{"compound": "YSrSe2", "space_group": "R-3m, No. 166", "method": "r²SCAN+rVV10", "unit cell volume (hexagonal axes) [Å³]": 317.0, "number of formula units Z": 3}
{"compound": "LiK4RbAs2", "space_group": "R-3m, No. 166", "method": "GGA-PBEsol", "conventional cell volume (hexagonal axes) [Å³]": 777.1, "number of atoms in the cell": 24}
{"compound": "Zr3Mo2AlN6", "space_group": "P3m1", "method": "GGA-PBEsol", "cell volume V (12 atoms) [Å³]": 128.4}
{"compound": "CoAc2LuO6", "space_group": "R-3, No. 148", "method": "r²SCAN+U", "cell volume V (hexagonal axes) [Å³]": 395.7, "number of atoms in the cell": 30, "volume per atom [Å³]": 13.19}
{"compound": "Ga2CuPd", "space_group": "P4/mmm, No. 123", "method": "WC", "volume of the unit cell [Å³]": 55.64, "number of atoms in the cell": 4}
{"compound": "MoPtNi", "space_group": "Imm2", "method": "PET-OMat-S (machine-learned potential)", "conventional cell volume (6 atoms) [Å³]": 83.48, "volume per atom [Å³]": 13.91}
{"compound": "ZnSn2O3", "space_group": "Pmn21, No. 31", "method": "r²SCAN+D3(BJ)", "unit cell volume [Å³]": 219.3, "number of atoms in the cell": 12}
{"compound": "Au2CuSnTe4", "space_group": "I-42m", "method": "OFR2", "volume of the conventional unit cell (16 atoms) [Å³]": 473.6}